Calculated properties

| Compound | Space group | System | Method | Result | measured |
|---|---|---|---|---|---|
| NaKAuP | Ama2, orthorhombic | - | DFT-PBEsol | hole conductivity effective mass (directional harmonic mean) 0.661 m_0 | - |
| Al₂VBr₈ | C2/c, monoclinic | - | r²SCAN+U+rVV10 | net magnetic moment μ 0.00 μ_B/atom | - |
| CoPt | P-3m1 | - | DFT-r2SCAN | computed band-gap energy 0.00 eV | CoPt (P4/mmm): band gap = 0 eV (metallic, no gap) |
| Ba₃In₂WO₉ | P3̄m1, trigonal | mobile electrons | HSE06 with spin–orbit coupling | thermopower S with 1e+18 carriers/cm³ at 300 K -760 μV/K; thermopower S with 1e+19 carriers/cm³ at 300 K -562 μV/K; thermopower S with 1e+20 carriers/cm³ at 300 K -364 μV/K; thermopower S with 1e+21 carriers/cm³ at 300 K -166 μV/K | - |